Computed values

Compound & Symmetry & Theory & Distance to the next valence band of its spin [eV] \\
\hline
NpLa$_{3}$O$_{6}$Cl$_{3}$ & P6$_{3}$/m & r2SCAN & 0.80 \\
Li$_{6}$CoFeC$_{2}$O$_{14}$P$_{2}$ & Pm & r2SCAN+U & 1.04 \\
OsCoRaO$_{6}$ & P312 & r2SCAN+U & 0.60 \\
MgMnZrS4 & Imma & r2SCAN & 0.00 \\
Pa$_{2}$CuLiS$_{5}$ & Cmc2$_{1}$ & r2SCAN & 0.00 \\
PdNi$_{2}$O$_{4}$ & Cmmm & r2SCAN+U & 0.28 \\
ZnCr2O6 & C2/m & r2SCAN+U & 0.25 \\
cubic double perovskite OsHoBa$_{2}$O$_{6}$ & - & r2SCAN & 0.34 \\